Simulation summary

At the DFT-HSE06 level, the Sc–Ti complex (Sc$_\text{Al}$–Ti$_\text{Al}$) in wurtzite aluminum nitride (P6$_{3}$mc, no. 186) shows a trap level E$_{t}$ − E$_{v}$ (+1/0) of 3.54 eV, a trap depth E$_{c}$ − E$_{t}$ (+1/0) of 2.06 eV, a trap level E$_{t}$ − E$_{v}$ (0/-1) of 4.79 eV and a trap depth E$_{c}$ − E$_{t}$ (0/-1) of 0.80 eV.
At the DFT-r2SCAN level, Fe5Al3 (Cmmm) shows a minimum iron–aluminum bond distance d$_{min}$ of 2.51 Å and a smallest iron–iron separation d$_{min}$ of 2.55 Å.
According to DFT-r2SCAN, Y$_{2}$Zn$_{2}$Ga (Cmmm, no. 65) has an ε$_{2}$^inter(0.5 eV) of 66, an ε$_{2}$^inter(0.75 eV) of 32, an ε$_{2}$^inter(1 eV) of 19, an ε$_{2}$^inter(1.25 eV) of 15, an ε$_{2}$^inter(1.5 eV) of 17 and an ε$_{2}$^inter(2 eV) of 12.
At the r2SCAN+U level, CoFeAm$_{2}$O$_{6}$ (P2$_{1}$/c, no. 14) shows a mean atomic volume of 11.2 A^3/atom.
At the r2SCAN+rVV10 with HSE06 band edges level, CaF$_{2}$(110) with a SnO(001) overlayer shows a valence-band edge of SnO above that of CaF$_{2}$ of 4.38 eV and a conduction-band edge of SnO above that of CaF$_{2}$ of -4.87 eV.
According to r2SCAN+SOC, n-type conduction in Tl$_{2}$TiF$_{6}$ (P-3m1, no. 164) (remark: The electrons are so heavy that they may hop rather than move in bands, which the calculation assumes) has a S at carrier concentration 1e+18 cm⁻³ and T = 900 K of -905 μV/K, a S at carrier concentration 1e+19 cm⁻³ and T = 900 K of -706 μV/K, a S at carrier concentration 1e+20 cm⁻³ and T = 900 K of -508 μV/K and a S at carrier concentration 1e+21 cm⁻³ and T = 900 K of -308 μV/K.
At the r2SCAN+rVV10 and r2SCAN level, NaSrP (P-62m, no. 189) shows an effective e$_{33}$ along the optimum direction of 0.13 C m⁻², a largest longitudinal piezoelectric modulus d of 2.3 pC/N, a largest shear component of the piezoelectric strain tensor of 4.6 pC/N, a hydrostatic piezoelectric strain coefficient (magnitude) of 0.0 pC/N, a maximum longitudinal piezoelectric voltage coefficient of 17.0 mV m/N and a maximum k_t² of 0.2 %.
At the DFT-r2SCAN level, the (100) surface of TaRuRhZn (F-43m) (ending in half a plane of RuRh over TaZn) shows a half the trace of the surface stress tensor (tensile positive) of 2.7 N/m.
According to DFT-r2SCAN, chalcopyrite zinc germanium phosphide (I-42d, no. 122) has a density of 4.17 g/cm³, an E$_{hull}$ (compound itself excluded from the hull) of -42 meV/atom and a crystal binding energy relative to isolated atoms of 3.32 eV atom⁻¹. Measurements on it find a density of 4.17 g/cm³ (chalcopyrite).
At the DFT-r2SCAN level, L10 MnGa (P4/mmm, no. 123) shows a max. atomic moment of 3.45 μB, a spontaneous magnetization of 0.00 T, an absolute DOS spin polarization at E$_{F}$ of 0.00 % and a lowest energy among non-FM spin configurations, referenced to FM of -77 meV per magnetic atom. In experiments on MnGa (L1_0, P4/mmm), the saturation magnetisation is 0.78 T.
At the PET-OMat-S (machine-learned potential) level, Au$_{2}$In$_{7}$Sn (P1, no. 1) shows a Hill-averaged shear modulus G$_{H}$ of 8.71 GPa, an isotropic Young's modulus in the Voigt–Reuss–Hill (VRH) scheme of 24.65 GPa, a maximum phonon frequency at Γ (simulation cell) of 126.7 1/cm, a ΔE$_{mix}$ vs. Ccce AuSn$_{4}$ and Ccce AuIn$_{4}$ of -4.007 meV/atom, an isotropic Poisson ratio (VRH) of 0.415 and a longitudinal wave speed c$_{L}$ in a polycrystal of 2.669 km/s.
According to DFT-r2SCAN, Pd3Ge (Cmcm) has a palladium 4d density of states at the Fermi energy per eV per palladium atom of 0.34, a germanium 4s density of states at the Fermi energy per eV per germanium atom of 0.10 and a germanium 4p density of states at the Fermi energy per eV per germanium atom of 0.43.
At the DFT-r2SCAN level, Ni$_{5}$Pd$_{2}$Pt$_{2}$ (C2/m, no. 12) shows a mean Bader basin volume V$_{Bader}$ of Ni of 10.5 Å^3, a mean Bader basin volume V$_{Bader}$ of Pd of 14.4 Å^3 and a mean Bader basin volume V$_{Bader}$ of Pt of 16.8 Å^3.
According to DFT-r2SCAN, Sc8P3Se4 (C2/m) has an optical reflectivity R at 450 nm of 30 %, an optical reflectivity R at 550 nm of 30 %, an optical reflectivity R at 633 nm of 27 % and an optical reflectivity R at 650 nm of 29 %.
According to DFT-r2SCAN, TiNiZn3 (Pm-3m) has an enthalpy of formation of -0.27 eV atom⁻¹.
At the DFT-r2SCAN level, CaZn$_{3}$Al$_{2}$ (P6/mmm, no. 191) shows an optical reflectivity R at 450 nm of 69 %, an optical reflectivity R at 550 nm of 70 %, an optical reflectivity R at 633 nm of 66 % and an optical reflectivity R at 650 nm of 66 %.
At the DFT-r2SCAN level, FrAu$_{3}$ (C2/m, no. 12) shows a DOS at the Fermi level (SOC included) of 0.32 per eV per atom.
According to DFT-r2SCAN, the (20-23) surface of ordered Zr$_{0.5}$Ti$_{0.5}$As (P6$_{3}$mc, no. 186) has a surface energy σ of 1.38 J m-2.
According to PET-MAD-S 1.6 (machine-learned potential), FrBa2F5 (I4/mmm) has a lowest q = 0 optical phonon frequency ν$_{opt}$ (minus sign if imaginary) of -71.98 1/cm.
At the HSE06+BSE level, Y$_{3}$GaO$_{6}$ (Cmc2$_{1}$, no. 36) (+2% biaxial strain in (001), no Poisson relaxation) shows an index of refraction at 589 nm (excitons included) of 2.048.
At the BLYP level, Mg2B3 (C2/m) shows a DOS within ~0.2 eV of E$_{F}$ of 0.395 states/eV per atom.
At the DFT-r2SCAN level, Ti$_{2}$Ni$_{5}$Cu (I4/mmm, no. 139) shows a calculated E$_{g}$ of 0.00 eV.
At the LAK level, La$_{7}$Al (Fm-3m, no. 225) (in the La$_{7}$In lattice) shows a DOS within ~0.2 eV of E$_{F}$ of 1.366 states/eV per atom.
According to DFT-HSE06, strontium iodate (P-1, no. 2) has a calculated E$_{g}$ of 5.00 eV.